First-principles data

Calculations on ZrTaSi2 (P21/m) with PBEsol yield a resistivity at 300 K of 37 μΩ cm.
Calculations on Ge2RhY (Immm, #71) with r2SCAN yield a resistivity at 300 K of 36 μΩ cm.
Calculations on CN2NbW2 (Amm2, #38) with r2SCAN yield a resistivity at 300 K of 29 μΩ cm.
Calculations on CLaSc (Pmmn, #59) with r2SCAN (remark: doubtful) yield a resistivity at 300 K of 126 μΩ cm.
With PBEsol with spin–orbit coupling, we obtain for Ba2Sb (I4/mmm, #139) a resistivity at 300 K of 140 μΩ cm.
Calculations on GeP3 (R-3m) with r2SCAN yield a resistivity at 300 K of 21 μΩ cm.
With r2SCAN, we obtain for AgMoNi2 (Pmm2, #25) (lattice parameters set to MoRuNi2 values) a resistivity at 300 K of 68 μΩ cm.
Calculations on Au3Ir (I4/mmm, #139) with r2SCAN yield a resistivity at 300 K of 19 μΩ cm.
Calculations on Hf2InN (P6_3/mmc, #194) with r2SCAN yield a resistivity at 300 K of 24 μΩ cm.
Calculations on Al4IrLa2Pt3 (P-4m2, #115) with r2SCAN yield a resistivity at 300 K of 52 μΩ cm.
With r2SCAN, we obtain for Be4CuNi3 (Im-3m, #229) a resistivity at 300 K of 8 μΩ cm.
With PBEsol, we obtain for W4VN5 (P-6m2) a resistivity at 300 K of 38 μΩ cm.
Calculations on ErGa3 (Pm-3m, #221) with r2SCAN yield a resistivity at 300 K of 15 μΩ cm.
With r2SCAN, we obtain for LaPt2B (P6222) a resistivity at 300 K of 49 μΩ cm.
Calculations on MgRh4Y3 (R-3m, #166) with r2SCAN yield a resistivity at 300 K of 6 μΩ cm.
Calculations on Au3In3Sr (Pmmn, #59) with r2SCAN yield a resistivity at 300 K of 22 μΩ cm.
With r2SCAN, we obtain for half-Heusler RuSbZr a resistivity at 300 K of 63 μΩ cm.
With r2SCAN, we obtain for Ba2NaO (Cmme, #67) a resistivity at 300 K of 26 μΩ cm.
With PBEsol, we obtain for AuC2STi4 (P-6m2, #187) (lattice parameters set to V4AuC2S values) a resistivity at 300 K of 44 μΩ cm.
With r2SCAN, we obtain for BiSbY2 (R-3m, #166) a resistivity at 300 K of 26 μΩ cm.
With PBEsol, we obtain for Al3CuIrMo3 (P3m1, #156) a resistivity at 300 K of 53 μΩ cm.